Q: What does r2SCAN meta-GGA give for Ti₄GeC₂Sb (P6̄m2, #187)?
A: The volume of the unit cell (8 atoms) is 112.9 Å³.